First-principles data

When NaZnCO3F (space group No. 187) is calculated with vdW-DF-cx, the unit cell volume is 79.81 Å³ and the number of atoms in the cell is 7. We ran DFT (PBEsol) on Ga2NP (space group No. 115) and found that its unit cell volume (Z = 1) is 61.48 Å³. We ran DFT (PBEsol) on calcite lutetium borate and found that its unit cell volume (hexagonal axes) is 337.2 Å³ and its number of formula units Z is 6. When yttrium scandate (YScO3) (space group No. 161) is calculated with DFT (PBE), the unit cell volume (hexagonal axes, Z = 6) is 393.9 Å³ and the volume per atom is 13.13 Å³. We ran HSE06 hybrid DFT on Cu2ZnSiTe2Se2 (space group No. 1) and found that its unit cell volume (Z = 2) is 384.7 Å³. When molybdenum tetraboride (MoB4) (space group No. 194) is calculated with SCAN, the unit cell volume (Z = 2) is 81.75 Å³. We ran mBEEF on AlB2-type niobium diboride and found that its unit cell volume (3 atoms) is 27.27 Å³ and its volume per atom is 9.091 Å³. When NaCaLaF6 (space group P3) is calculated with PET-OMat-S (machine-learned potential), the unit cell volume (9 atoms) is 123.8 Å³. We ran r2SCAN+rVV10 on Cs3LiTh2Se6 (space group No. 12) and found that its unit cell volume is 809.5 Å³ and its number of atoms in the cell is 24. When RbRhO2 (space group No. 166) is calculated with PET-MAD-S 1.6+D3(BJ) (machine-learned potential), the unit cell volume (hexagonal axes) is 159.6 Å³ and the number of formula units Z is 3. When PbGe14Si (space group No. 156) is calculated with PET-OMat-S (machine-learned potential), the unit cell volume is 396.2 Å³ and the number of formula units Z is 1. When Fe3CoPdNi (space group Amm2) is calculated with DFT (PBEsol), the unit cell volume (Z = 2) is 139.4 Å³.